YHfN2 (R-3m, No. 166) | r2SCAN+SOC | unit-cell volume (hexagonal axes, Z = 3): 154.4 Å³
Zr4CuAu (P4/mmm) | DFT-r2SCAN | unit-cell volume (Z = 1): 121.4 Å³ | volume per atom: 20.24 Å³
In6AlSb7 (R3, No. 146) | vdW-DF3-opt1 | unit-cell volume (hexagonal axes, 42 atoms): 1429 Å³
Sc2PtCoGa4 (Amm2) | SG4 | unit-cell volume (16 atoms): 254.5 Å³ | volume per atom: 15.91 Å³